Simulation summary

formula & symmetry & case & method & computed E$_{gap}$ [eV] \\
\hline
barium iodate & C2/c, No. 15 & - & HSE06 & 5.03 \\
La$_{2}$Ni$_{3}$Sn & P-6m2, No. 187 & lattice fixed to that of La$_{2}$Ni$_{3}$Ge & HSE06 & 0.00 \\
Ti$_{2}$Pt$_{2}$PbSi & P-4m2, No. 115 & - & HSE12s & 1.09 \\
Ti$_{3}$NiN & Cmcm, No. 63 & - & HSE06 & 0.00 \\
In$_{2}$Al$_{3}$N$_{5}$ & R-3m, No. 166 & - & HSE06 & 3.59 \\
SrCaMg$_{4}$N$_{4}$ & C2/m, No. 12 & - & HSE06 & 3.06 \\
Rb2Pu3O8(SeO3)2 & P-1 & - & HSE06 & 2.71 \\
Ba$_{2}$ScSnO$_{6}$ & Fm-3m, No. 225 & - & r2SCAN & 0.00 \\
LaPtH$_{5}$ & C2/c, No. 15 & - & r2SCAN & 0.00 \\
In$_{2}$SiCl$_{6}$ & Fm-3m, No. 225 & - & HSE06 & 2.93 \\
Fr$_{5}$RbF$_{6}$ & C2/m, No. 12 & - & r2SCAN & 5.27 \\
Ca$_{4}$In & I4/m, No. 87 & - & PBEsol & 0.00 \\
PdPtF$_{6}$ & R-3, No. 148 & +1% strain applied along the [0001] axis & PBEsol+DMFT & 2.01 \\
SrCu$_{2}$O$_{4}$ & I4$_{1}$/a, No. 88 & - & HSE06 & 2.32 \\
Ge$_{32}$PoSe$_{31}$ & Pm-3m, No. 221 & - & HSE06 & 0.15 \\
YAlTe$_{3}$ & Ama2, No. 40 & - & HSE06 & 1.62 \\